DFT-PBE gives tetragonal intermetallic V2Co3RhGa2 (space group P42/mcm, #132) a net moment of 4.0 μB/formula unit.
DFT (r2SCAN) gives tetragonal Al2Pt2PdMnTi2 (space group P-4m2, #115) a net moment of 0.00 μB/formula unit.